We ran r2SCAN on ZnZr<sub>6</sub>N (space group P-1, #2) and found that its partial DOS of Zr 4d states at E<sub>F</sub> per eV and Zr atom is 0.84, its partial DOS of Zn 3d states at E<sub>F</sub> per eV and Zn atom is 0.018 and its partial DOS of N 2p states at E<sub>F</sub> per eV and N atom is 0.066.
We ran r2SCAN on BiGa<sub>2</sub>Y<sub>5</sub> (space group I4/mcm, #140) and found that its partial DOS of Y 4d states at E<sub>F</sub> per eV and Y atom is 0.88, its partial DOS of Ga 4s states at E<sub>F</sub> per eV and Ga atom is 0.024, its partial DOS of Ga 4p states at E<sub>F</sub> per eV and Ga atom is 0.32, its partial DOS of Bi 6s states at E<sub>F</sub> per eV and Bi atom is 0.011 and its partial DOS of Bi 6p states at E<sub>F</sub> per eV and Bi atom is 0.069.
When La4Co2In5 (space group P2/m) is calculated with r2SCAN, the partial DOS of La 5d states at E<sub>F</sub> per eV and La atom is 0.67, the partial DOS of La 4f states at E<sub>F</sub> per eV and La atom is 0.094, the partial DOS of Co 3d states at E<sub>F</sub> per eV and Co atom is 0.50, the partial DOS of In 5s states at E<sub>F</sub> per eV and In atom is 0.040 and the partial DOS of In 5p states at E<sub>F</sub> per eV and In atom is 0.48.
When GaSc<sub>3</sub>O (space group C2/m, #12) is calculated with r2SCAN, the partial DOS of Sc 3d states at E<sub>F</sub> per eV and Sc atom is 0.68, the partial DOS of Ga 4s states at E<sub>F</sub> per eV and Ga atom is 0.010, the partial DOS of Ga 4p states at E<sub>F</sub> per eV and Ga atom is 0.24 and the partial DOS of O 2p states at E<sub>F</sub> per eV and O atom is 0.038.
When GaAg<sub>5</sub>Te<sub>6</sub> (space group C2/m, #12) is calculated with r2SCAN+rVV10, the partial DOS of Ag 4d states at E<sub>F</sub> per eV and Ag atom is 0.13, the partial DOS of Ga 4s states at E<sub>F</sub> per eV and Ga atom is 0.093, the partial DOS of Ga 4p states at E<sub>F</sub> per eV and Ga atom is 0.089, the partial DOS of Te 5s states at E<sub>F</sub> per eV and Te atom is 0.013 and the partial DOS of Te 5p states at E<sub>F</sub> per eV and Te atom is 0.61.
When Sn<sub>4</sub>FeY<sub>2</sub> (space group Amm2, #38) is calculated with r2SCAN, the partial DOS of Y 4d states at E<sub>F</sub> per eV and Y atom is 0.48, the partial DOS of Fe 3d states at E<sub>F</sub> per eV and Fe atom is 0.95, the partial DOS of Sn 5s states at E<sub>F</sub> per eV and Sn atom is 0.036 and the partial DOS of Sn 5p states at E<sub>F</sub> per eV and Sn atom is 0.21.
When SrGe (strontium monogermanide) (space group Cmcm, #63) is calculated with r2SCAN, the partial DOS of Sr 4d states at E<sub>F</sub> per eV and Sr atom is 0.41, the partial DOS of Ge 4s states at E<sub>F</sub> per eV and Ge atom is 0.026 and the partial DOS of Ge 4p states at E<sub>F</sub> per eV and Ge atom is 0.25.
When La2MgZrO (space group P4/mmm) is calculated with r2SCAN, the partial DOS of La 5d states at E<sub>F</sub> per eV and La atom is 1.01, the partial DOS of La 4f states at E<sub>F</sub> per eV and La atom is 0.12, the partial DOS of Zr 4d states at E<sub>F</sub> per eV and Zr atom is 0.85 and the partial DOS of O 2p states at E<sub>F</sub> per eV and O atom is 0.024.
When Pt<sub>3</sub>MgSr<sub>2</sub>Ge<sub>4</sub> (space group P-4m2, #115) is calculated with r2SCAN, the partial DOS of Sr 4d states at E<sub>F</sub> per eV and Sr atom is 0.38, the partial DOS of Pt 5d states at E<sub>F</sub> per eV and Pt atom is 0.33, the partial DOS of Ge 4s states at E<sub>F</sub> per eV and Ge atom is 0.055 and the partial DOS of Ge 4p states at E<sub>F</sub> per eV and Ge atom is 0.51.
We ran r2SCAN on Pt<sub>2</sub>SrSb<sub>2</sub> (space group I4/mmm, #139) and found that its partial DOS of Sr 4d states at E<sub>F</sub> per eV and Sr atom is 0.31, its partial DOS of Pt 5d states at E<sub>F</sub> per eV and Pt atom is 0.27, its partial DOS of Sb 5s states at E<sub>F</sub> per eV and Sb atom is 0.046 and its partial DOS of Sb 5p states at E<sub>F</sub> per eV and Sb atom is 0.32.
When La8Si5Bi (space group I-4) is calculated with r2SCAN, the partial DOS of La 5d states at E<sub>F</sub> per eV and La atom is 0.90, the partial DOS of La 4f states at E<sub>F</sub> per eV and La atom is 0.064, the partial DOS of Si 3p states at E<sub>F</sub> per eV and Si atom is 0.10, the partial DOS of Bi 6s states at E<sub>F</sub> per eV and Bi atom is 0.006 and the partial DOS of Bi 6p states at E<sub>F</sub> per eV and Bi atom is 0.069.
We ran r2SCAN on CoSbTe (space group Pmn21) and found that its partial DOS of Co 3d states at E<sub>F</sub> per eV and Co atom is 0.40, its partial DOS of Sb 5s states at E<sub>F</sub> per eV and Sb atom is 0.036, its partial DOS of Sb 5p states at E<sub>F</sub> per eV and Sb atom is 0.082, its partial DOS of Te 5s states at E<sub>F</sub> per eV and Te atom is 0.026 and its partial DOS of Te 5p states at E<sub>F</sub> per eV and Te atom is 0.11.
When AuGeSiP3 (space group Cm) is calculated with r2SCAN, the partial DOS of Au 5d states at E<sub>F</sub> per eV and Au atom is 0.051, the partial DOS of Ge 4s states at E<sub>F</sub> per eV and Ge atom is 0.029, the partial DOS of Ge 4p states at E<sub>F</sub> per eV and Ge atom is 0.040, the partial DOS of Si 3p states at E<sub>F</sub> per eV and Si atom is 0.084 and the partial DOS of P 3p states at E<sub>F</sub> per eV and P atom is 0.089.
We ran r2SCAN+rVV10 on CrGa<sub>2</sub>Te<sub>4</sub> (space group P-3m1, #164) and found that its partial DOS of Ga 4s states at E<sub>F</sub> per eV and Ga atom is 0.17, its partial DOS of Ga 4p states at E<sub>F</sub> per eV and Ga atom is 0.069, its partial DOS of Cr 3d states at E<sub>F</sub> per eV and Cr atom is 0.83, its partial DOS of Te 5s states at E<sub>F</sub> per eV and Te atom is 0.038 and its partial DOS of Te 5p states at E<sub>F</sub> per eV and Te atom is 0.22.
We ran r2SCAN on Sn<sub>9</sub>Y<sub>2</sub>Sr (space group P4/mmm, #123) and found that its partial DOS of Sr 4d states at E<sub>F</sub> per eV and Sr atom is 0.26, its partial DOS of Y 4d states at E<sub>F</sub> per eV and Y atom is 0.57, its partial DOS of Sn 5s states at E<sub>F</sub> per eV and Sn atom is 0.088 and its partial DOS of Sn 5p states at E<sub>F</sub> per eV and Sn atom is 0.42.
When InFe<sub>4</sub>Nb (space group F-43m, #216) is calculated with r2SCAN, the partial DOS of Nb 4d states at E<sub>F</sub> per eV and Nb atom is 0.58, the partial DOS of Fe 3d states at E<sub>F</sub> per eV and Fe atom is 0.33, the partial DOS of In 5s states at E<sub>F</sub> per eV and In atom is 0.021 and the partial DOS of In 5p states at E<sub>F</sub> per eV and In atom is 0.31.
When Ta2Se8I (space group I422) is calculated with r2SCAN+rVV10, the partial DOS of Ta 5d states at E<sub>F</sub> per eV and Ta atom is 0.23, the partial DOS of Se 4p states at E<sub>F</sub> per eV and Se atom is 0.049 and the partial DOS of I 5p states at E<sub>F</sub> per eV and I atom is 0.028.
We ran r2SCAN on V<sub>3</sub>S<sub>5</sub> (space group P-1, #2) and found that its partial DOS of V 3d states at E<sub>F</sub> per eV and V atom is 0.69 and its partial DOS of S 3p states at E<sub>F</sub> per eV and S atom is 0.13.
We ran r2SCAN on Cr<sub>2</sub>Li<sub>5</sub>N<sub>5</sub> (space group P-1, #2) and found that its partial DOS of Cr 3d states at E<sub>F</sub> per eV and Cr atom is 0.33 and its partial DOS of N 2p states at E<sub>F</sub> per eV and N atom is 0.10.
We ran r2SCAN on Sn<sub>3</sub>PtCa<sub>2</sub> (space group Fmmm, #69) and found that its partial DOS of Ca 3d states at E<sub>F</sub> per eV and Ca atom is 0.28, its partial DOS of Pt 5d states at E<sub>F</sub> per eV and Pt atom is 0.21, its partial DOS of Sn 5s states at E<sub>F</sub> per eV and Sn atom is 0.007 and its partial DOS of Sn 5p states at E<sub>F</sub> per eV and Sn atom is 0.40.
We ran r2SCAN on Ir<sub>2</sub>CaSi (space group I4<sub>1</sub>/amd, #141) and found that its partial DOS of Ca 3d states at E<sub>F</sub> per eV and Ca atom is 0.19, its partial DOS of Ir 5d states at E<sub>F</sub> per eV and Ir atom is 0.41 and its partial DOS of Si 3p states at E<sub>F</sub> per eV and Si atom is 0.18.
When Al<sub>5</sub>CuIrLa (space group Imm2, #44) is calculated with r2SCAN, the partial DOS of La 5d states at E<sub>F</sub> per eV and La atom is 0.51, the partial DOS of La 4f states at E<sub>F</sub> per eV and La atom is 0.10, the partial DOS of Ir 5d states at E<sub>F</sub> per eV and Ir atom is 0.33, the partial DOS of Cu 3d states at E<sub>F</sub> per eV and Cu atom is 0.077 and the partial DOS of Al 3p states at E<sub>F</sub> per eV and Al atom is 0.22.
When LaNiGa2 (space group R-3m) is calculated with r2SCAN, the partial DOS of La 5d states at E<sub>F</sub> per eV and La atom is 0.80, the partial DOS of La 4f states at E<sub>F</sub> per eV and La atom is 0.084, the partial DOS of Ni 3d states at E<sub>F</sub> per eV and Ni atom is 0.53, the partial DOS of Ga 4s states at E<sub>F</sub> per eV and Ga atom is 0.028 and the partial DOS of Ga 4p states at E<sub>F</sub> per eV and Ga atom is 0.40.
We ran r2SCAN on Tc<sub>2</sub>LaBa<sub>3</sub>O<sub>9</sub> (space group P6<sub>3</sub>/mmc, #194) and found that its partial DOS of Ba 5d states at E<sub>F</sub> per eV and Ba atom is 0.060, its partial DOS of La 5d states at E<sub>F</sub> per eV and La atom is 0.033, its partial DOS of La 4f states at E<sub>F</sub> per eV and La atom is 0.051, its partial DOS of Tc 4d states at E<sub>F</sub> per eV and Tc atom is 1.80 and its partial DOS of O 2p states at E<sub>F</sub> per eV and O atom is 0.28.